DFT results

Within HSE06 hybrid DFT, Ni2Pd2Au3In2 (P-1, no. 2) (P-1 configuration, 57% heteroatomic pairs) (remark: doubtful: it includes the strain energy of another functional's geometry) is found to have an energy relative to the Cm order of -8.297 meV/atom.

HfTaNbWSi2 (Ama2) was studied in SCAN+rVV10 (remark: doubtful: it includes the strain energy of another functional's geometry), where its energy relative to the Cm order equals 0.357 meV/atom.